Simulation summary

Formula & Theory & Remark & Result \\
\hline
Ru(0001) on top of β-NaFeO2-type MgSiN₂(010) & r²SCAN+rVV10 & this method failed its lab check & interfacial work of separation 2.33 J/m2; interfacial work of adhesion (bounded above by 2γ of the metal) 2.33 J/m2; angle of contact 106 degrees \\
CuPd(110) on top of Al₂O₃(01−12) (corundum type) & r²SCAN+rVV10 & this method failed a lab check: a work of adhesion's change between two substrates & interfacial work of separation 1.31 J/m2; interfacial work of adhesion (bounded above by 2γ of the metal) 1.31 J/m2; angle of contact 109 degrees \\
CaTi₂O₄(001) [Cmcm] on top of TaN(100) [Fm-3m] & r²SCAN+rVV10 & - & interfacial work of separation 2.05 J/m2; minimum interfacial distance 2.13 Å; contact potential across the interface -0.282 eV \\
K(110) on top of fluorite-type CoSi₂(110) & r²SCAN+rVV10 & - & interfacial work of separation 1.23 J/m2; interfacial work of adhesion (bounded above by 2γ of the metal) 0.26 J/m2; angle of contact 0 degrees; interlayer distance at the interface 2.63 Å \\
Pnma SrY2O4(001) on Cmc21 BaMgF4(010) & r²SCAN+rVV10 & - & interfacial work of separation 0.914 J/m2; minimum interfacial distance 2.00 Å; interfacial dipole energy 0.100 eV \\
P-4m2 Ga2AsP(112) [zincblende (110)] on Pnma YF3(010) & r²SCAN+rVV10 & - & interfacial work of separation 0.265 J/m2; minimum interfacial distance 1.92 Å; interfacial dipole energy 0.257 eV \\
ZrGe₂(021) [Cmcm] on top of ScGe₂(021) [Cmcm] & r²SCAN+rVV10 & - & interfacial work of separation 2.76 J/m2; minimum interfacial distance 2.55 Å; contact potential across the interface 0.102 eV \\
Ni(001) on CeO2(111) (fluorite structure) & r²SCAN+rVV10 & this method failed a lab check: a work of adhesion's change between two substrates & interfacial work of separation 2.00 J/m2; interfacial work of adhesion (bounded above by 2γ of the metal) 2.00 J/m2; angle of contact 108 degrees \\
Au(100) [Fm-3m] on top of Lu₂Si₂O₇(110) [C2/m] & r²SCAN+rVV10 & this method failed a lab check: work of separation & interfacial work of separation 0.745 J/m2 \\
Sn(100) on top of anti-CdI2-type Ta₂C(0001) & r²SCAN+rVV10 & - & interfacial work of separation 3.16 J/m2; interfacial work of adhesion (bounded above by 2γ of the metal) 1.19 J/m2; angle of contact 0 degrees; interlayer distance at the interface 2.41 Å \\
HfO₂(111) [Fm-3m] on top of AlGaN₂(010) [Pmc2₁] [wurtzite (10-10)] & r²SCAN+rVV10 & - & interfacial work of separation 1.73 J/m2; minimum interfacial distance 1.93 Å; interfacial dipole energy -0.00314 eV \\
HfS₃(001) [P2₁/m] on top of Zn₂PN₃(100) [Cmc2₁] & r²SCAN+rVV10 & - & interfacial work of separation 0.46 J/m2; minimum interfacial distance 2.72 Å; interfacial dipole energy -0.62 eV \\
Be(0001) on top of B-ended aluminium diboride-type MgB₂(0001) & r²SCAN+rVV10 & - & interfacial work of separation 4.31 J/m2; interfacial work of adhesion (bounded above by 2γ of the metal) 3.99 J/m2; angle of contact 0 degrees; interlayer distance at the interface 1.54 Å \\
GaN(11-20) [P6₃mc] on top of GdTaO₄(001) [P2/c] & r²SCAN+rVV10 & - & interfacial work of separation 2.48 J/m2; minimum interfacial distance 1.87 Å; interfacial dipole energy -0.457 eV \\
MgAg(100) [Pm-3m] on top of ZrO₂(001) [P4₂/nmc] & r²SCAN+rVV10 & this method failed a lab check: work of separation & interfacial work of separation 1.20 J/m2 \\
ZnS(111)A [F-43m] on top of ZrMo₂O₈(20-1) [C2/c] & r²SCAN+rVV10 & - & interfacial work of separation 1.32 J/m2; minimum interfacial distance 1.86 Å; interfacial dipole energy -0.530 eV \\
Al₅C₃N(0001) [P6₃/mmc] on top of Ba₂NF(10-14) [R-3m] & r²SCAN+rVV10 & - & interfacial work of separation 1.01 J/m2; minimum interfacial distance 1.88 Å; interfacial dipole energy 2.00 eV \\
NbSb₂(001) [C2/m] on top of SrTiO₃(100) [Pm-3m] & r²SCAN+rVV10 & this method failed a lab check: work of separation & interfacial work of separation 1.95 J/m2 \\
Ag(111) on top of β-NaFeO2-type MgSiN₂(100) & r²SCAN+rVV10 & this method failed its lab check & interfacial work of separation 1.32 J/m2; interfacial work of adhesion (bounded above by 2γ of the metal) 1.32 J/m2; angle of contact 86 degrees \\
HfRu(100) [Pm-3m] on top of TiN(100) [Fm-3m] & r²SCAN+rVV10 & - & interfacial work of separation 2.94 J/m2; minimum interfacial distance 2.17 Å; contact potential across the interface 1.31 eV \\
Rh₂P(100) [Fm-3m] on top of BaSrTi₂O₆(110) [I4mm] [perovskite (100)] & r²SCAN+rVV10 & this method failed a lab check: work of separation & interfacial work of separation 2.99 J/m2 \\
Ni(001) on top of Si-ended X1 oxyorthosilicate-type La₂SiO₅(010) & r²SCAN+rVV10 & this method failed a lab check: a work of adhesion's change between two substrates & interfacial work of separation 1.21 J/m2; interfacial work of adhesion (bounded above by 2γ of the metal) 1.21 J/m2; angle of contact 126 degrees \\
Im-3m Cr(100) on I4/mmm Hf3Te2(001) & r²SCAN+rVV10 & - & interfacial work of separation 1.19 J/m2; minimum interfacial distance 2.68 Å; contact potential across the interface -0.255 eV \\
In₂Si₂O₇(010) [C2/m] on top of MgCl₂(0001) [P-3m1] & r²SCAN+rVV10 & - & interfacial work of separation 0.315 J/m2; minimum interfacial distance 2.78 Å; interfacial dipole energy 0.492 eV \\